Formula, Symmetry, Method, Result
BrClHNa, Cm, PBEsol, cell volume V 202.2 Å³; number of formula units Z 2
cubic Laves phase Mg2Th, -, r2SCAN, cell volume V (Z = 8) 626.4 Å³; volume per atom 26.10 Å³
AuHf2, I4/mmm, PBE0, cell volume V (6 atoms) 123.1 Å³
brownmillerite Al2Ca2O5, -, PBEsol, cell volume V (36 atoms) 405.7 Å³
AlLaO4Ra, P212121, r2SCAN, cell volume V 430.6 Å³; number of atoms in the cell 28; volume per atom 15.38 Å³
ordered Sc0.8Ga0.2N, C2/m, PET-MAD-S 1.6 (machine-learned potential), cell volume V (20 atoms) 217.3 Å³
BeTe3Zn2, P3m1, HSE06, cell volume V (6 atoms) 160.6 Å³
NbPdPt, Imm2, r2SCAN, cell volume V (Z = 2) 94.14 Å³
MgSb2SrZn, Cmc21, PBEsol, cell volume V (Z = 4) 529.3 Å³
Ba2Bi6Mg, Fm-3m, r²SCAN+rVV10, cell volume V 1214 Å³; number of atoms in the cell 36
InMg2NbRh4, P4/mmm, PET-OMat-S (machine-learned potential), cell volume V 126.7 Å³; number of atoms in the cell 8; volume per atom 15.83 Å³
As2Fr2Ga2Se, C2/m, r²SCAN+rVV10, cell volume V (14 atoms) 442.5 Å³; volume per atom 31.61 Å³
Fe2O4Si olivine, -, r²SCAN0, cell volume V 302.7 Å³; number of formula units Z 4
Mo2Ni6Ru3W, C2/m, PBEsol, cell volume V 295.5 Å³; number of formula units Z 2; volume per atom 12.31 Å³
Sc2InAlN4, P4mm, HSE06, cell volume V 88.14 Å³; number of formula units Z 1
Al3CdLa2, R-3m, PBEsol, cell volume V (hexagonal axes) 404.8 Å³; number of formula units Z 3; volume per atom 22.49 Å³